Ca₂Pt₁₂Si₇ (#147) by DFT-r2SCAN => shear strain corresponding to the ideal shear strength 35 %, (001)[100] ideal shear strength 7.08 GPa